Q: What does r2SCAN+rVV10 give for CuKS (space group #62)?
A: The maximum acousto-optical figure of merit n⁶p²/(ρv³) for longitudinal sound waves is 135.88 10⁻¹⁵ s³/kg, the Brillouin figure (n⁷p²/ρv)_max is 1540 10⁻⁹ m² s/kg, the pressure coefficient of the mean refractive index is 35.52 10⁻³ per GPa and the max. stress optical coefficient (SOC) is 78.8 per TPa.